When CoPt3 [R-3m] is calculated with DFT (r2SCAN), the electrons per atom (filled shells, Co 3d) is 7.6, the band centre from the Fermi level (filled shells, Co 3d) is -2.69 eV, the electrons per atom (filled shells, Pt 5d) is 9.0 and the band centre from the Fermi level (filled shells, Pt 5d) is -3.50 eV.

We ran DFT (PBEsol) on Cd4MgS4Se [R3m] (+2.4% biaxial strain in the (11-20) plane, other dimensions held) (remark: doubtful) and found that its mean electronic relative permittivity is 6.257 and its long-wavelength refractive index (mean over directions) is 2.502.

When Cs3OsN3 [P63/m] is calculated with r2SCAN+rVV10, the energy above hull is 0.0 meV/atom, the cohesive energy is 3.91 eV/atom, the density is 5.14 g/cm³ and the formation energy with spin-orbit coupling is -0.296 eV/atom.

We ran DFT (r2SCAN) on Ta16CuGa7C4 [R3m] and found that its formation energy is -0.44 eV per atom.

When CoNi2Ga [P4/mmm] (-3% uniaxial strain along [001]) is calculated with hybrid DFT (HSE06) (remark: doubtful), the energy relative to the unstrained cell is -29.02 meV/atom and the uniaxial stress, positive in tension is 0.181 GPa.

We ran r2SCAN with HSE06 band edges on O substituting for Sb in half-Heusler ScPdSb and found that its transition level above valence band (0/-1) is 0.02 eV and its transition level below conduction band (0/-1) is 0.45 eV.

When TlYSnBr6 [P-31c] is calculated with r2SCAN+rVV10 shifted to the HSE06 gap, the refractive index at 589 nm (across c) is 2.17 and the refractive index at 589 nm (along c) is 2.09.

When Al4ZrTiO10 [Amm2] is calculated with DFT (PBEsol), the electron effective mass is 3.87 electron masses.

We ran r2SCAN+rVV10 on C9H16O4 [P-1] and found that its energy above hull is 95 meV/atom, its cohesive energy is 4.51 eV/atom and its density is 1.38 g/cm³.

We ran r2SCAN+rVV10 on RuRhIn2 [Fm-3m] and found that its bulk modulus is 186 GPa.

We ran r2SCAN+rVV10 with HSE06 band edges on antisite In on the Ge sublattice in AgInGeTe4 [I-4] (in the growth that favours it most) and found that its formation energy with Fermi level at valence band top (charge 0) is 0.86 eV and its formation energy with Fermi level at valence band top (charge -1) is 0.89 eV.

When AgCu3In4Te8 [P1] is calculated with r2SCAN+rVV10, the electrons per atom (filled shells, Ag 4d) is 9.9, the band centre from the valence band top (filled shells, Ag 4d) is -4.17 eV, the electrons per atom (filled shells, Cu 3d) is 9.8, the band centre from the valence band top (filled shells, Cu 3d) is -2.22 eV, the electrons per atom (filled shells, In 5s) is 1.2 and the band centre from the valence band top (filled shells, In 5s) is -6.39 eV.